Simulation summary

r2SCAN run on HfCrFe2 in P4/mmm finished: unit cell volume = 52.17 Å³, number of atoms in the cell = 4
r2SCAN+U run on CuZn2TeO6 in Ibca finished: unit cell volume = 884.0 Å³, number of atoms in the cell = 80
PBE run on ScAu2 in I4/mmm finished: unit cell volume = 112.3 Å³, number of atoms in the cell = 6
PET-MAD-S 1.6 (machine-learned potential) run on La3Pb in Pm-3m finished: unit cell volume = 134.0 Å³, number of formula units Z = 1, volume per atom = 33.49 Å³
r2SCAN+rVV10 run on PtB26N27 in P1 finished: unit cell volume (Z = 1) = 487.6 Å³, volume per atom = 9.030 Å³
revTPSS run on Mg3CdO4 in Pm-3m finished: unit cell volume = 86.24 Å³, number of formula units Z = 1, volume per atom = 10.78 Å³
PBE run on Ga5AlP3As3 in Pm finished: unit cell volume = 266.6 Å³, number of formula units Z = 1
r2SCAN run on In4GaSb5 in I-4 finished: unit cell volume = 677.1 Å³, number of atoms in the cell = 20
OFR2 run on V2Pt6B in Fm-3m finished: unit cell volume (Z = 4) = 515.9 Å³
PBEsol run on CrRu2O6 in P42/mnm finished: unit cell volume = 179.1 Å³, number of formula units Z = 2, volume per atom = 9.950 Å³
r2SCAN run on Ac2NOCl in P3m1 finished: unit cell volume (5 atoms) = 117.2 Å³
r2SCAN run on Cd4HgO5 in I4/m finished: unit cell volume (20 atoms) = 269.1 Å³, volume per atom = 13.46 Å³
r2SCAN+rVV10 run on LaPdSi3 in I4mm finished: unit cell volume = 182.4 Å³, number of formula units Z = 2, volume per atom = 18.24 Å³
PET-OMat-S (machine-learned potential) run on IrCo2CuAl4 in R-3m finished: unit cell volume (hexagonal axes, 24 atoms) = 303.0 Å³, volume per atom = 12.62 Å³
r2SCAN run on Heusler NbNi2Ga in Fm-3m finished: unit cell volume (16 atoms) = 208.9 Å³
MACE-MPA-0 (machine-learned potential) run on LaPtNi3Pd in Imma finished: unit cell volume (Z = 4) = 391.5 Å³, volume per atom = 16.31 Å³
PET-OMAD-S (machine-learned potential) run on PbHgSeTe in P4/mmm finished: unit cell volume (Z = 1) = 113.1 Å³, volume per atom = 28.27 Å³
PBE+D3(BJ) run on willemite-II Si3N4 finished: unit cell volume (Z = 4) = 268.2 Å³, volume per atom = 9.578 Å³
HSE06+D3(BJ) run on Hf4Si2AsPTe4 in I-42m finished: unit cell volume = 499.2 Å³, number of atoms in the cell = 24
r2SCAN+rVV10 run on CdF2·2H2O in C2/m finished: unit cell volume = 171.5 Å³, number of formula units Z = 2, volume per atom = 9.530 Å³
r2SCAN run on NbC in P6_3/mmc finished: unit cell volume = 45.70 Å³, number of atoms in the cell = 4
PBEsol run on MgCdSeTe in I212121 finished: unit cell volume = 485.1 Å³, number of formula units Z = 4
SevenNet-l3i5 (machine-learned potential) run on K2Sn2CS in P3m1 finished: unit cell volume (6 atoms) = 154.2 Å³, volume per atom = 25.71 Å³
r2SCAN run on CuNi3Zn4 in I4/mmm finished: unit cell volume = 189.2 Å³, number of formula units Z = 2